Computed values

| compound | symmetry | case | functional | result | experiment |
|---|---|---|---|---|---|
| (101)-oriented α-CsHF2 surface | - | top layer a half-occupied layer of Cs, then F, from the bulk band edges | HSE06 | conduction band minimum below the vacuum level -0.4 eV | - |
| wurtzite BeO | P63mc | - | PBEsol | lowest ω_opt(Γ) (< 0 if imaginary) 324.0 cm^-1; average κ_L at room temperature 357.5 W m⁻¹ K⁻¹; κ_ph(300 K) perpendicular to the c axis 358.3 W m⁻¹ K⁻¹; c-axis lattice thermal conductivity at room temperature 355.9 W m⁻¹ K⁻¹; mean κ_lat of the monoisotopic crystal at room temperature 364.9 W m⁻¹ K⁻¹ | thermal conductivity 2.1 W/(cm K) (ceramic, 98% BeO), thermal conductivity 370 W/(m K) (bromellite, in the basal plane), thermal conductivity 2.2 W/(cm K) (ceramic, 99.5% BeO) |